First-principles data

GeNbCl$_5$F$_3$ (space group P$\bar{1}$, No. 2) / the Bethe-Salpeter equation (on r2SCAN's bands) / S$_1$ exciton binding energy (BSE): 2.613 eV / energy of the first non-dark singlet exciton relative to the lowest singlet: 2171 meV / exciton singlet–triplet splitting: 518.7 meV
CsAuI$_2$ (space group P6$_3$/mmc, No. 194) / the Bethe-Salpeter equation (on r2SCAN's bands) / S$_1$ exciton binding energy (BSE): 0.589 eV / exciton singlet–triplet splitting: 186.5 meV / energy of the first non-dark singlet exciton relative to the lowest singlet: 589 meV